Calculated properties

PBE run on PbGe7 (space group P3m1) finished: unit-cell volume = 208.8 Å³, number of formula units Z = 1
PBE+D3(BJ) run on GaCuO2 (space group P4mm) finished: unit cell volume = 49.29 Å³, number of atoms in the cell = 4, volume per atom = 12.32 Å³